r2SCAN gives the Mössbauer signal from 119Sn nuclei in α-tin a chemical isomer shift of tin relative to SnO2 or CaSnO3 of 2.00 mm/s and a Sn quadrupole splitting of 0.00 mm/s.

r2SCAN+rVV10 predicts that the Mössbauer signal from 119Sn nuclei in trigonal Rb2SnAs2S6 in P-3 has a chemical isomer shift of tin relative to SnO2 or CaSnO3 of 1.23 mm/s, a Sn quadrupole splitting of 0.12 mm/s, a V_zz at the Sn nucleus of -1.46 ×10²¹ V/m² and an EFG asymmetry parameter η at the Sn site of 0.00.

r2SCAN gives the Mössbauer signal from 119Sn nuclei in orthorhombic LiMnSnS4 in Imma a chemical isomer shift of tin relative to SnO2 or CaSnO3 of 1.09 mm/s, a Sn quadrupole splitting of -0.61 mm/s, a V_zz at the Sn nucleus of 7.29 ×10²¹ V/m² and an EFG asymmetry parameter η at the Sn site of 0.26.

r2SCAN gives the Mössbauer signal from 119Sn nuclei in orthorhombic BaAg3Sn in Imma a chemical isomer shift of tin relative to SnO2 or CaSnO3 of 1.85 mm/s, a Sn quadrupole splitting of 0.67 mm/s, a V_zz at the Sn nucleus of 7.01 ×10²¹ V/m² and an EFG asymmetry parameter η at the Sn site of 0.98.

r2SCAN predicts that the 119Sn Mössbauer spectrum of Fe2CoSn in F-43m has a chemical isomer shift of tin relative to SnO2 or CaSnO3 of 1.27 mm/s and a Sn quadrupole splitting of 0.00 mm/s.

r2SCAN gives the 119Sn Mössbauer spectrum of Bi2ZnSnO6 in P21/c a chemical isomer shift of tin relative to SnO2 or CaSnO3 of 0.21 mm/s, a Sn quadrupole splitting of -0.18 mm/s, a V_zz at the Sn nucleus of 2.04 ×10²¹ V/m² and an EFG asymmetry parameter η at the Sn site of 0.67.

r2SCAN+rVV10 predicts that the Mössbauer signal from 119Sn nuclei in monoclinic SnV2Cl6 in C2/m has a chemical isomer shift of tin relative to SnO2 or CaSnO3 of 4.37 mm/s, a Sn quadrupole splitting of -0.49 mm/s, a V_zz at the Sn nucleus of 5.34 ×10²¹ V/m² and an EFG asymmetry parameter η at the Sn site of 0.81.

r2SCAN predicts that the 119Sn Mössbauer spectrum of BaAu3Sn4 in P4/mmm has a chemical isomer shift of tin relative to SnO2 or CaSnO3 of 2.35 mm/s, a Sn quadrupole splitting of -0.31 mm/s, a V_zz at the Sn nucleus of 3.47 ×10²¹ V/m² and an EFG asymmetry parameter η at the Sn site of 0.76.

r2SCAN gives the Mössbauer signal from 119Sn nuclei in tetragonal AuAlSn in P4/nmm a chemical isomer shift of tin relative to SnO2 or CaSnO3 of 2.39 mm/s, a Sn quadrupole splitting of 0.35 mm/s, a V_zz at the Sn nucleus of -4.25 ×10²¹ V/m² and an EFG asymmetry parameter η at the Sn site of 0.00.

r2SCAN gives the Mössbauer signal from 119Sn nuclei in tetragonal Ca2Cu4SnGe3 in P-4m2 a chemical isomer shift of tin relative to SnO2 or CaSnO3 of 1.93 mm/s, a Sn quadrupole splitting of 1.35 mm/s, a V_zz at the Sn nucleus of -16.3 ×10²¹ V/m² and an EFG asymmetry parameter η at the Sn site of 0.00.